[r²SCAN+D3(BJ)] YGa2AlN4 [Pmm2], on the lattice of ScGa2AlN4: lowest optical phonon at the zone centre (negative if imaginary) = 104.7 cm⁻¹, mean electronic relative permittivity = 5.645, long-wavelength refractive index (mean over directions) = 2.376